CdZnSe2 (No. 115), aluminum on the zinc site (Al_Zn), growth conditions giving the lowest defect formation energy by r2SCAN+rVV10 with HSE06 band edges => formation energy with Fermi level in mid gap -0.43 eV
Al2BiSb (No. 122), antimony antisite on the bismuth site (Sb_Bi), growth conditions giving the lowest defect formation energy by r2SCAN+rVV10 with HSE06 band edges (remark: Its formation energy is below zero at every Fermi level, so either the crystal takes up this defect in bulk, or a competing phase that would limit it isn't listed) => formation energy with Fermi level in mid gap -0.21 eV